- C14H14O2 [P-1]: r2SCAN+rVV10 m_e* 3.10 m_0
- BeHg3SeTe3 [Amm2]: HSE formation energy -0.31 eV/atom